Calculated properties

Compound; Space group; Theory; Absorptive part ε_2 of the interband dielectric function averaged from 800 to 2500 nm
ScZrS; P4/nmm; r2SCAN; 27
La2ScAlO; P4/mmm; r2SCAN; 32